Computed values

Task: estimate the DFT (r2SCAN) result for Pt₂Ge in I4/mmm, tetragonal.
Answer: volume of the conventional unit cell (6 atoms) 99.66 Å³ and volume per atom 16.61 Å³

Task: estimate the DFT (r2SCAN) result for InAlO3 in R-3.
Answer: cell volume V (hexagonal axes) 315.3 Å³ and number of formula units Z 6

Q: What does DFT (r2SCAN) give for SbBN₂ in P4̄m2, tetragonal?
A: The unit-cell volume (4 atoms) is 41.49 Å³.

Q: What does PET-OMAD-S (machine-learned potential) give for Pb₂GeSe₄ in Ama2, orthorhombic?
A: The unit-cell volume is 760.7 Å³ and the number of atoms in the cell is 28.

Q: What does HSEsol give for Ag₂Ga₂SeTe₃ in C2, monoclinic?
A: The unit cell volume is 451.6 Å³, the number of atoms in the cell is 16 and the volume per atom is 28.23 Å³.

Task: estimate the r²SCAN+D4 result for S₂O₃F₄ in P1̄, triclinic.
Answer: unit cell volume 250.2 Å³ and number of formula units Z 2

Q: What does DFT (PBEsol) give for Ge₃Sn in P2₁/m, monoclinic?
A: The volume of the unit cell is 205.2 Å³ and the number of formula units Z is 2.

Task: estimate the DFT (PBEsol) result for PtNiSi₂ in Pmc2₁, orthorhombic.
Answer: unit-cell volume (Z = 2) 106.6 Å³ and volume per atom 13.33 Å³

Q: What does hybrid DFT (HSE06) give for indium monosulfide in Pnnm, orthorhombic?
A: The unit cell volume is 204.2 Å³ and the number of atoms in the cell is 8.

Q: What does DFT (r2SCAN) give for RhAuCu₄ in Pmmm, orthorhombic?
A: The unit cell volume is 77.97 Å³, the number of formula units Z is 1 and the volume per atom is 13.00 Å³.

Task: estimate the LAK result for argyrodite-type Ag₇AsS₆.
Answer: volume of the unit cell 1264 Å³, number of formula units Z 4 and volume per atom 22.58 Å³

Q: What does PBE+D3(BJ) give for ZrSnSe₄ in P3̄m1, trigonal?
A: The unit-cell volume (Z = 1) is 150.1 Å³ and the volume per atom is 25.01 Å³.

Task: estimate the vdW-DF-cx result for ThTeSe₂ in Cmcm, orthorhombic.
Answer: cell volume (16 atoms) 421.9 Å³

Q: What does Stillinger-Weber (force field) give for Hg3STe2 in P3m1?
A: The volume of the conventional unit cell (6 atoms) is 183.1 Å³.

Task: estimate the vdW-DF2 result for Rb₂AgAlCl₆ in Fm3̄m, cubic.
Answer: conventional cell volume (Z = 4) 1097 Å³ and volume per atom 27.43 Å³

Q: What does DFT (PBEsol) give for Ta₃Se₄ in P6₃/m, hexagonal?
A: The conventional cell volume (Z = 2) is 295.1 Å³.